{"compound": "Al4Co5Ge", "space_group": "P4/mmm, tetragonal", "system": "-0.5% uniaxial strain along [001]", "method": "PBEsol+DMFT", "coefficient of the T-linear term in the electronic heat capacity [mJ/(mol K²)]": 23.08}
{"compound": "Y12Cu6Al", "space_group": "Im-3", "method": "r2SCAN meta-GGA", "energy above hull (E_hull) [meV per atom]": 6, "cohesion energy [eV per atom]": 4.22, "total DOS at the Fermi energy [per eV per atom]": 0.49, "γ_bare [mJ/(mol K²)]": 21.8, "density ρ [g/cm³]": 5.12}
{"compound": "AsBrHg3S4", "space_group": "P63mc, hexagonal", "method": "r2SCAN meta-GGA", "Cv (T = 50 K) [J/(mol K)]": 99.9, "Cv (T = 100 K) [J/(mol K)]": 149.4, "Cv (T = 200 K) [J/(mol K)]": 195.3, "Cv (T = 298 K) [J/(mol K)]": 209.7, "Cv (T = 600 K) [J/(mol K)]": 220.5, "Cv (T = 1000 K) [J/(mol K)]": 223.2}
{"compound": "BaLaNi2Sb2", "space_group": "P-3m1, trigonal", "method": "r2SCAN+rVV10", "energy above hull (E_hull) [meV per atom]": 74, "cohesion energy [eV per atom]": 4.50, "total DOS at the Fermi energy [per eV per atom]": 0.38, "γ_bare [mJ/(mol K²)]": 5.28, "density ρ [g/cm³]": 6.89, "spin-orbit-corrected formation energy per atom [eV per atom]": -0.853}
{"compound": "Hf2Se4Te2V", "space_group": "C2/m, monoclinic", "system": "at 6 GPa", "method": "PBEsol+DMFT", "coefficient of the T-linear term in the electronic heat capacity [mJ/(mol K²)]": 45.414}
{"compound": "La2Si3Zn5", "space_group": "P4mm, tetragonal", "method": "r2SCAN meta-GGA", "energy above hull (E_hull) [meV per atom]": 9, "cohesion energy [eV per atom]": 3.42, "total DOS at the Fermi energy [per eV per atom]": 0.19, "γ_bare [mJ/(mol K²)]": 4.5, "density ρ [g/cm³]": 6.14}
{"compound": "AuCuS4", "space_group": "P2/c, monoclinic", "method": "r2SCAN meta-GGA", "Cv (T = 50 K) [J/(mol K)]": 37.2, "Cv (T = 100 K) [J/(mol K)]": 78.0, "Cv (T = 200 K) [J/(mol K)]": 119.4, "Cv (T = 298 K) [J/(mol K)]": 134.4, "Cv (T = 600 K) [J/(mol K)]": 145.2, "Cv (T = 1000 K) [J/(mol K)]": 148.2}
{"compound": "InPd2Tm2", "space_group": "P4/mbm, tetragonal", "method": "r2SCAN meta-GGA", "energy above hull (E_hull) [meV per atom]": 0.0, "total DOS at the Fermi energy [per eV per atom]": 0.46, "γ_bare [mJ/(mol K²)]": 5.40, "density ρ [g/cm³]": 10.53}
{"compound": "Ru2Te2Y7", "space_group": "Imm2, orthorhombic", "method": "r2SCAN meta-GGA", "energy above hull (E_hull) [meV per atom]": 2, "cohesion energy [eV per atom]": 4.96, "total DOS at the Fermi energy [per eV per atom]": 0.52, "γ_bare [mJ/(mol K²)]": 13.5, "density ρ [g/cm³]": 6.04, "spin-orbit-corrected formation energy per atom [eV per atom]": -0.779}
{"compound": "AlHf3N5", "space_group": "C2/m", "method": "PET-MAD, harmonic, on a structure that the potential relaxed and DFT didn't", "first phononic band gap edge ratio from a machine-learned interatomic potential (upper/lower, 1 when there is no gap)": 1, "ZPE (MLIP) [meV per atom]": 73.4, "S_vib (298 K, MLIP) [J/(mol K)]": 163.8}
{"compound": "CaRhO3", "space_group": "Cmcm", "method": "r2SCAN meta-GGA", "S_vib(50 K) [J/(mol K)]": 3.0, "S_vib(100 K) [J/(mol K)]": 16.0, "S_vib(200 K) [J/(mol K)]": 53.0, "S_vib(298 K) [J/(mol K)]": 87.0, "S_vib(600 K) [J/(mol K)]": 163.0, "S_vib(1000 K) [J/(mol K)]": 223.5}
{"compound": "TiGe", "space_group": "P213", "method": "PBEsol+DMFT", "coefficient of the T-linear term in the electronic heat capacity [mJ/(mol K²)]": 5.822}
{"compound": "glassy Al0.54Si0.46O0.709N0.681", "method": "r2SCAN+rVV10", "remark": "a learned potential made the glass", "vibrational entropy S_vib at 300 K [k_B per atom]": 1.46, "zero-point energy [meV per atom]": 101}
{"compound": "Cu4In2MgZn", "space_group": "P4/mmm, tetragonal", "method": "r2SCAN meta-GGA", "energy above hull (E_hull) [meV per atom]": 113, "cohesion energy [eV per atom]": 2.98, "total DOS at the Fermi energy [per eV per atom]": 0.19, "γ_bare [mJ/(mol K²)]": 3.52, "density ρ [g/cm³]": 7.91}
{"compound": "BiIn2Ni3", "space_group": "P6/mmm, hexagonal", "system": "+0.75% biaxial strain in the (0001) plane", "method": "PBEsol+DMFT", "coefficient of the T-linear term in the electronic heat capacity [mJ/(mol K²)]": 10.818}
{"compound": "Bi2MgP2Pt7", "space_group": "I4/mmm, tetragonal", "method": "r2SCAN meta-GGA", "energy above hull (E_hull) [meV per atom]": 0.0, "cohesion energy [eV per atom]": 4.96, "total DOS at the Fermi energy [per eV per atom]": 0.45, "γ_bare [mJ/(mol K²)]": 12.7, "density ρ [g/cm³]": 13.74, "spin-orbit-corrected formation energy per atom [eV per atom]": -0.504}